First-principles data

Within r2SCAN, ZnP (P-1) (at 300 K) is found to have a median phonon mean free path for heat conduction of 48 nm, a v_median of heat-carrying phonons of 2.8 km/s and a median τ_ph (heat carriers) of 16 ps.
KLiSi2O5 (P21) (at 300 K) was studied in r2SCAN, where its median phonon mean free path for heat conduction equals 3.5 nm, its v_median of heat-carrying phonons equals 2.5 km/s and its median τ_ph (heat carriers) equals 1.6 ps.
Within r2SCAN, mückeite (BiCuNiS3) (evaluated at temperature T = 600 K) is found to have a median phonon mean free path for heat conduction of 32 nm, a v_median of heat-carrying phonons of 1.7 km/s and a median τ_ph (heat carriers) of 20 ps.
Within r²SCAN+rVV10, Ge2SbS3 (P21/m) (evaluated at temperature T = 300 K) is found to have a median phonon mean free path for heat conduction of 13 nm, a v_median of heat-carrying phonons of 1.9 km/s and a median τ_ph (heat carriers) of 5.5 ps.
Sr3V2O3S4 (P63) (at 300 K) was studied in r2SCAN, where its median phonon mean free path for heat conduction equals 18 nm, its v_median of heat-carrying phonons equals 2.1 km/s and its median τ_ph (heat carriers) equals 7.8 ps.
Within r2SCAN, CaSO4 (P6222) (evaluated at temperature T = 300 K) is found to have a median phonon mean free path for heat conduction of 15 nm, a v_median of heat-carrying phonons of 3.4 km/s and a median τ_ph (heat carriers) of 4.1 ps.
stannite Cu2CdGeTe4 (evaluated at temperature T = 300 K) was studied in r²SCAN+rVV10, where its median phonon mean free path for heat conduction equals 87 nm, its v_median of heat-carrying phonons equals 1.9 km/s and its median τ_ph (heat carriers) equals 48 ps.
CaMoSbO6 (C2/c) (at 300 K) was studied in r²SCAN+U, where its median phonon mean free path for heat conduction equals 18 nm, its v_median of heat-carrying phonons equals 2.9 km/s and its median τ_ph (heat carriers) equals 5.8 ps.
HfZrON2 (I4mm) (at 600 K) was studied in r2SCAN, where its median phonon mean free path for heat conduction equals 46 nm, its v_median of heat-carrying phonons equals 3.4 km/s and its median τ_ph (heat carriers) equals 12 ps.
Within r2SCAN, MgO (P63mc) (at 600 K) is found to have a median phonon mean free path for heat conduction of 23 nm, a v_median of heat-carrying phonons of 4.6 km/s and a median τ_ph (heat carriers) of 4.4 ps.
Within r²SCAN+rVV10, Pr3Au3Sb4 (I-43d) (at 600 K) is found to have a median phonon mean free path for heat conduction of 27 nm, a v_median of heat-carrying phonons of 2.0 km/s and a median τ_ph (heat carriers) of 12 ps.
Within r²SCAN+rVV10, Ba4HfAs4 (P42/nmc) (evaluated at temperature T = 300 K) is found to have a median phonon mean free path for heat conduction of 34 nm, a v_median of heat-carrying phonons of 1.6 km/s and a median τ_ph (heat carriers) of 17 ps.
AgCuZnSiTe4 (I-4) (evaluated at temperature T = 300 K) was studied in r²SCAN+rVV10, where its median phonon mean free path for heat conduction equals 71 nm, its v_median of heat-carrying phonons equals 1.7 km/s and its median τ_ph (heat carriers) equals 37 ps.
RbSm2CuSe4 (Cmcm) (evaluated at temperature T = 300 K) was studied in r²SCAN+rVV10, where its median phonon mean free path for heat conduction equals 32 nm, its v_median of heat-carrying phonons equals 1.8 km/s and its median τ_ph (heat carriers) equals 16 ps.
double perovskite NaCa2IO6 (evaluated at temperature T = 600 K) was studied in r2SCAN, where its median phonon mean free path for heat conduction equals 9.0 nm, its v_median of heat-carrying phonons equals 3.1 km/s and its median τ_ph (heat carriers) equals 2.4 ps.
fluorite-type RaF2 (evaluated at temperature T = 300 K) was studied in r2SCAN, where its median phonon mean free path for heat conduction equals 64 nm, its v_median of heat-carrying phonons equals 1.8 km/s and its median τ_ph (heat carriers) equals 25 ps.
Er2SiO4S (Cmce) (evaluated at temperature T = 300 K) was studied in r2SCAN, where its median phonon mean free path for heat conduction equals 36 nm, its v_median of heat-carrying phonons equals 2.8 km/s and its median τ_ph (heat carriers) equals 12 ps.
Within r2SCAN, Zn2TeS (Cm) (at 300 K) is found to have a median phonon mean free path for heat conduction of 160 nm, a v_median of heat-carrying phonons of 2.1 km/s and a median τ_ph (heat carriers) of 70 ps.
Within r2SCAN, ferroelectric LiTaO3 (evaluated at temperature T = 600 K) is found to have a median phonon mean free path for heat conduction of 7.9 nm, a v_median of heat-carrying phonons of 3.1 km/s and a median τ_ph (heat carriers) of 2.5 ps.
PrCrO3 (Pnma) (evaluated at temperature T = 600 K) was studied in r²SCAN+U, where its median phonon mean free path for heat conduction equals 39 nm, its v_median of heat-carrying phonons equals 3.3 km/s and its median τ_ph (heat carriers) equals 9.5 ps.
Zn2SiO4 (I-42d) (at 600 K) was studied in r2SCAN, where its median phonon mean free path for heat conduction equals 33 nm, its v_median of heat-carrying phonons equals 2.9 km/s and its median τ_ph (heat carriers) equals 9.9 ps.
Within r²SCAN+U, SrNiSi2O6 (C2/c) (evaluated at temperature T = 300 K) is found to have a median phonon mean free path for heat conduction of 28 nm, a v_median of heat-carrying phonons of 3.5 km/s and a median τ_ph (heat carriers) of 6.7 ps.
Within r2SCAN, beta-AgGaO2 (evaluated at temperature T = 300 K) is found to have a median phonon mean free path for heat conduction of 2.1 nm, a v_median of heat-carrying phonons of 1.5 km/s and a median τ_ph (heat carriers) of 1.8 ps.
CsMgH3 (R-3m) (evaluated at temperature T = 300 K) was studied in r2SCAN, where its median phonon mean free path for heat conduction equals 79 nm, its v_median of heat-carrying phonons equals 1.9 km/s and its median τ_ph (heat carriers) equals 45 ps.
BiAsTeSe2 (R3m) (evaluated at temperature T = 300 K) was studied in r²SCAN+rVV10, where its median phonon mean free path for heat conduction equals 23 nm, its v_median of heat-carrying phonons equals 1.6 km/s and its median τ_ph (heat carriers) equals 13 ps.
Within r2SCAN, AgCO3 (C2/c) (evaluated at temperature T = 300 K) is found to have a median phonon mean free path for heat conduction of 15 nm, a v_median of heat-carrying phonons of 2.6 km/s and a median τ_ph (heat carriers) of 4.8 ps.
inverse spinel Mg2SnO4 (Imma) (at 300 K) was studied in r2SCAN, where its median phonon mean free path for heat conduction equals 140 nm, its v_median of heat-carrying phonons equals 4.0 km/s and its median τ_ph (heat carriers) equals 30 ps.
Within r²SCAN+rVV10, Ba2GaSbS5 (Pnma) (evaluated at temperature T = 300 K) is found to have a median phonon mean free path for heat conduction of 31 nm, a v_median of heat-carrying phonons of 2.0 km/s and a median τ_ph (heat carriers) of 13 ps.
Within r²SCAN+U, CaMnF6 (R-3) (evaluated at temperature T = 300 K) is found to have a median phonon mean free path for heat conduction of 8.4 nm, a v_median of heat-carrying phonons of 2.4 km/s and a median τ_ph (heat carriers) of 3.0 ps.
GdCrO3 (Pnma) (evaluated at temperature T = 300 K) was studied in r²SCAN+U, where its median phonon mean free path for heat conduction equals 95 nm, its v_median of heat-carrying phonons equals 3.2 km/s and its median τ_ph (heat carriers) equals 28 ps.
BaZn2Sb2 (Pnma) (evaluated at temperature T = 300 K) was studied in r²SCAN+rVV10, where its median phonon mean free path for heat conduction equals 12 nm, its v_median of heat-carrying phonons equals 1.6 km/s and its median τ_ph (heat carriers) equals 8.1 ps.
Within r2SCAN, delafossite LuAgO2 (R-3m) (evaluated at temperature T = 600 K) is found to have a median phonon mean free path for heat conduction of 13 nm, a v_median of heat-carrying phonons of 2.5 km/s and a median τ_ph (heat carriers) of 5.0 ps.